{"formula": "MgAg4Ga4", "sg": "C2/m", "xc": "r2SCAN", "width of hyperbolic range [eV]": 0.00, "mean interband ε2 from 800 to 2500 nm": 58}
{"formula": "AlInZnSe4", "sg": "#82", "xc": "r²SCAN+rVV10", "energy above hull [meV/atom]": 0.0, "cohesive energy [eV/atom]": 3.55, "density [g/cm³]": 4.87}
{"formula": "BiHSe2O6", "sg": "#9", "case": "oxygen monovacancy, Wyckoff site 4a, x = 0.22, y = 0.33, z = 0.62", "xc": "r²SCAN+rVV10 with HSE06 band edges", "remark": "further charges may be stable", "zero phonon line (electron capture at charge +1) [eV]": 2.88, "relaxation energy (electron capture at charge +1) [eV]": 1.09, "mean phonon energy (electron capture at charge +1) [meV]": 58, "classical barrier to nonradiative capture (electron capture at charge +1) [eV]": 0.74, "emission peak if radiative (electron capture at charge +1) [eV]": 1.79, "emission width at 300 K (electron capture at charge +1) [eV]": 0.66}
{"formula": "SnCs2Cl4IBr", "sg": "#107", "xc": "HSE06", "highest zone-centre vibration of the computed cell [cm⁻¹]": 287.4, "energy of mixing from Cs2SnCl4Br2 and Cs2SnCl4I2 in the I4/mmm structure [meV/atom]": 1.974}
{"formula": "CrInMnS4", "sg": "#74", "case": "at 600 kelvin", "xc": "r2SCAN", "cubic forces at classical thermal displacements percent of harmonic": 26, "four phonon percent of heat carrying phonons scattering": 11, "tunnelling percent of conductivity": 7}
{"formula": "thiospinel Cr2MnS4 (100) surface", "case": "outermost layer half a layer of Mn, subsurface 2 S, from the bulk band edges", "xc": "r2SCAN", "surface ionization energy [eV]": 6.39}
{"formula": "ordered In0.5GaAl0.5O3", "sg": "#8", "xc": "HSE06", "computed least direct gap [eV]": 4.18, "computed band gap with spin-orbit coupling [eV]": 4.08}
{"formula": "ordered GaAs0.5Sb0.5 (100) surface", "sg": "#31", "case": "6.2 Å thick layer", "xc": "HSE06", "computed band gap [eV]": 0.67, "expt.": "bulk GaAs0.5Sb0.5 (alloy, F-43m): band gap = 0.81 eV"}
{"formula": "CH/ZrSSe vdW heterojunction", "xc": "r²SCAN+rVV10 with HSE06 band edges", "remark": "unreliable, as it has next to no gap", "electron barrier from the lower sheet into the upper [eV]": 3.51}
{"formula": "CuNiY2C", "sg": "#123", "xc": "r2SCAN", "remark": "metallic, and in good metals electrons carry most of the heat", "electronic thermal conductivity by Wiedemann Franz at 300 K [W/(m K)]": 31, "bulk over shear modulus": 2.08, "longitudinal sound speed [km/s]": 5.52, "transverse sound speed [km/s]": 2.99, "mean sound speed [km/s]": 3.34, "Debye temperature [K]": 382, "minimum lattice thermal conductivity [W/(m K)]": 0.94}
{"formula": "PdNi2F8", "sg": "#12", "xc": "r²SCAN+U", "nearest neighbours (Pd–F) [Å]": 1.92, "nearest neighbours (Ni–F) [Å]": 1.95}
{"formula": "Ba2SnO8H8", "sg": "#14", "xc": "r2SCAN", "nearest neighbours (O–H) [Å]": 0.97, "nearest neighbours (Sn–O) [Å]": 2.06, "nearest neighbours (Ba–O) [Å]": 2.64}
{"formula": "ordered MoSe0.5S1.5", "sg": "#156", "case": "nitrogen dopant on a sulfur site, on the 1b lattice site, (x, y, z) = (1/3, 2/3, 0.88)", "xc": "r²SCAN+rVV10 with HSE06 band edges", "unpaired electrons (charge 0)": 1, "unpaired electrons (charge -1)": 0.00}
{"formula": "Al5Zn2Sc4", "sg": "#10", "xc": "r2SCAN", "mean Bader charge (Sc) [e]": 1.38, "mean Bader charge (Zn) [e]": -1.18, "mean Bader charge (Al) [e]": -0.63}
{"formula": "ZnAl10O16", "sg": "R3m", "case": "at 300 K", "xc": "r2SCAN", "lattice thermal conductivity [W/(m K)]": 22, "isotopically pure lattice thermal conductivity [W/(m K)]": 23, "lattice thermal conductivity in 100 nm grains [W/(m K)]": 11, "lattice thermal diffusivity [mm²/s]": 7.6, "isochoric heat capacity [MJ/(m³ K)]": 2.88, "heat capacity weighted anharmonic linewidth percent of frequency": 0.78}
{"formula": "Pd2PtBa4", "sg": "#122", "case": "gold dopant on a platinum site, substituted fraction x = 1/4", "xc": "r2SCAN", "density of states within about 0.4 eV of the Fermi level [states/eV per atom]": 0.551}
{"formula": "AuSbSe", "sg": "#31", "xc": "r²SCAN+rVV10", "states at the Fermi level per eV per atom of its element (Au 5d)": 0.091, "states at the Fermi level per eV per atom of its element (Sb 5s)": 0.023, "states at the Fermi level per eV per atom of its element (Sb 5p)": 0.28, "states at the Fermi level per eV per atom of its element (Se 4p)": 0.12}
{"formula": "NiAs-type ScTe", "sg": "P63/mmc", "xc": "Eliashberg theory (on r²SCAN's linear response, with PBEsol's spin-orbit correction)", "Sommerfeld coefficient γ in r2SCAN, with any correction for spin-orbit coupling [mJ/(mol K²)]": 4.24, "superconducting temperature by anisotropic Eliashberg theory in r2SCAN, with any correction for spin-orbit coupling [K]": 0.0, "electron-phonon coupling λ": 0.34, "superconducting temperature by isotropic Eliashberg theory [K]": 0.0, "product of λ and the phonons' mean square energy in r2SCAN, with any correction for spin-orbit coupling [meV²]": 105, "logarithmic mean energy of the phonons that couple in r2SCAN, with any correction for spin-orbit coupling [meV]": 14.7}
{"formula": "Al2ZnSiN4", "sg": "#4", "xc": "r2SCAN", "lattice thermal conductivity along a at 300 K by the Boltzmann equation in r2SCAN [W/(m K)]": 58.11, "lattice thermal conductivity along b at 300 K by the Boltzmann equation in r2SCAN [W/(m K)]": 64.67, "lattice thermal conductivity along c at 300 K by the Boltzmann equation in r2SCAN [W/(m K)]": 46.97, "free path beyond which half of the heat is carried at 300 K by the Boltzmann equation in r2SCAN [nm]": 496.0, "mean lattice thermal conductivity with one isotope of each element at 300 K by the Boltzmann equation in r2SCAN [W/(m K)]": 58.55, "share of the heat-carrying phonons' scattering that is by four-phonon collisions at 300 K by the Boltzmann equation in r2SCAN [%]": 2.3}
{"formula": "LaAuSe2", "sg": "Pbcm", "xc": "r²SCAN+rVV10", "energy above hull [meV/atom]": 52, "cohesive energy [eV/atom]": 4.84, "density [g/cm³]": 8.29, "formation energy with spin-orbit coupling [eV/atom]": -1.474}
{"formula": "SnZnZr4C2", "sg": "#187", "xc": "r2SCAN", "states at the Fermi level [per eV per atom]": 0.48}
{"formula": "Pt2Rh8V", "sg": "#2", "xc": "r2SCAN", "states at Fermi level with spin-orbit coupling [per eV per atom]": 1.25, "cohesive energy with spin-orbit coupling [eV/atom]": 5.34}
{"formula": "Ca4Sr2Ba3", "sg": "#12", "xc": "r2SCAN", "log moment slope with log volume": -0.35, "hydrostatic bulk modulus [GPa]": 12.1}
{"formula": "P4/nmm BiOI(001) on Fddd Ag2SeO4(011)", "xc": "r²SCAN+rVV10", "work of separation [J/m²]": 0.39, "shortest distance across [Å]": 2.85, "interface dipole [eV]": -0.98}
{"formula": "CuRh5Y2B2", "sg": "#127", "xc": "r2SCAN", "interband ε2 (3 eV)": 13, "interband ε2 (5 eV)": 10}
{"formula": "ZnCu2GeSe3Te", "sg": "#8", "xc": "r2SCAN", "formation energy [eV per atom]": -0.37}
{"formula": "AlCuAg2O4", "sg": "#10", "xc": "r2SCAN", "bulk modulus [GPa]": 163}
{"formula": "MgSr4Ba", "sg": "#38", "xc": "PBEsol", "computed band gap [eV]": 0.00}
{"formula": "Fr2Pb3O6", "sg": "C2/m", "xc": "r²SCAN shifted to the HSE06 gap", "computed onset above band gap [eV]": 0.29, "onset of direct absorption at 10 per μm [eV]": 2.16, "direct absorption at 589 nm [per μm]": 0.00, "efficiency of an ideal solar cell 0.5 μm thick by direct absorption [%]": 14.0}
{"formula": "UTlCs2I8", "sg": "#2", "xc": "r²SCAN+U", "largest spin moment within a sphere [μB]": 1.65}
{"formula": "NiFeZr2Sb2", "sg": "#160", "xc": "r²SCAN shifted to the HSE06 gap", "refractive index at 589 nm (across c)": 6.21, "refractive index at 589 nm (along c)": 6.08}
{"formula": "Bi2Ca2O7", "sg": "#227", "case": "share: 35", "xc": "HSE06 with 35% exact exchange", "band gap by HSE06 with 35% exact exchange [eV]": 0.00}